Calculated properties

## monoclinic Na3NiSiO4(CO3) (space group P2_1/m)
r2SCAN+U results
Curie point T_c: 11 K
T_MF: 32 K
θ_CW: 32 K
magnon bandwidth W: 28 meV
spin wave stiffness parameter D_sw: 16 meV Å²
micromagnetic exchange stiffness: 0.04 pJ/m